Simulation summary

crystal & symmetry & functional & result \\
\hline
Ti$_3$SbN & No. 63 & r2SCAN & convex hull distance ΔE$_{hull}$ 13 meV/atom; cohesive energy of the solid 5.39 eV atom⁻¹; DOS(E$_F$) 0.76 per eV per atom; bare electronic specific heat coefficient γ 9.00 mJ/(mol K²); density 6.25 g/cc; formation enthalpy with spin-orbit coupling -1.114 eV atom⁻¹ \\
Ba$_2$Ag$_2$Zn$_3$ & No. 12 & r2SCAN & convex hull distance ΔE$_{hull}$ 37 meV/atom; cohesive energy of the solid 2.27 eV atom⁻¹; DOS(E$_F$) 0.61 per eV per atom; bare electronic specific heat coefficient γ 10.01 mJ/(mol K²); density 5.96 g/cc \\
VZn$_5$ & No. 65 & r2SCAN & convex hull distance ΔE$_{hull}$ 24 meV/atom; cohesive energy of the solid 2.05 eV atom⁻¹; DOS(E$_F$) 0.31 per eV per atom; bare electronic specific heat coefficient γ 4.32 mJ/(mol K²); density 7.45 g/cc \\
Ta4Mn3Fe & Pmmm & r2SCAN & convex hull distance ΔE$_{hull}$ 27 meV/atom; cohesive energy of the solid 5.87 eV atom⁻¹; DOS(E$_F$) 0.48 per eV per atom; bare electronic specific heat coefficient γ 9.12 mJ/(mol K²); density 13.86 g/cc; formation enthalpy with spin-orbit coupling -0.110 eV atom⁻¹ \\
Ba$_2$LaZrO$_6$ & No. 12 & r2SCAN & convex hull distance ΔE$_{hull}$ 127 meV/atom; cohesive energy of the solid 6.26 eV atom⁻¹; DOS(E$_F$) 0.66 per eV per atom; bare electronic specific heat coefficient γ 15.6 mJ/(mol K²); density 5.93 g/cc \\
ScMnZn4 & F-43m & r2SCAN & convex hull distance ΔE$_{hull}$ 24 meV/atom; cohesive energy of the solid 2.44 eV atom⁻¹; DOS(E$_F$) 0.43 per eV per atom; bare electronic specific heat coefficient γ 6.12 mJ/(mol K²); density 6.52 g/cc \\
Zr$_3$Ni$_6$As$_5$ & No. 59 & r2SCAN & convex hull distance ΔE$_{hull}$ 23 meV/atom; cohesive energy of the solid 4.99 eV atom⁻¹; DOS(E$_F$) 0.49 per eV per atom; bare electronic specific heat coefficient γ 16.1 mJ/(mol K²); density 8.17 g/cc \\
Ti4CrRu3 & P4/mmm & r2SCAN & convex hull distance ΔE$_{hull}$ 23 meV/atom; cohesive energy of the solid 5.76 eV atom⁻¹; DOS(E$_F$) 0.51 per eV per atom; bare electronic specific heat coefficient γ 9.60 mJ/(mol K²); density 7.87 g/cc \\